First-principles data

## CaNiN (P42/mmc)
OFR2 results
cell volume: 86.58 Å³
number of formula units Z: 2

## Rb2SbBr6 (rubidium hexabromoantimonate(IV)) (Fm-3m)
PET-MAD-S 1.6 (machine-learned potential) results
cell volume (Z = 4): 1238 Å³

## Ti3NbN2 (Imma)
DFT-r2SCAN results
cell volume: 303.9 Å³
number of formula units Z: 4

## CaHfAu8Sb4 (C2/m)
vdW-DF results
cell volume (28 atoms): 641.4 Å³
volume per atom: 22.91 Å³

## PtCo4Al7 (Pmmm)
DFT-PBE results
cell volume (12 atoms): 180.8 Å³

## ZnZr3 (P-6m2)
DFT-r2SCAN results
cell volume: 86.18 Å³
number of formula units Z: 1

## Rh5Al (P4/mmm)
LAK results
cell volume: 86.07 Å³
number of atoms in the cell: 6

## KCl3 (potassium trichloride) (Pnma)
DFT-HSE06 results
cell volume: 470.1 Å³
number of atoms in the cell: 16

## Cd2Pd3Si (R-3m)
DFT-r2SCAN results
cell volume (hexagonal axes): 296.1 Å³
number of atoms in the cell: 18
volume per atom: 16.45 Å³

## K2Pb2S3 (C2/m)
BEEF-vdW results
cell volume: 486.2 Å³
number of atoms in the cell: 14

## BaSr2Si3O9 (R3m)
DFT-r2SCAN results
cell volume (hexagonal axes): 500.2 Å³
number of formula units Z: 3

## Cs2PbHgCl6 (Fm-3m)
DFT-r2SCAN results
cell volume: 1324 Å³
number of formula units Z: 4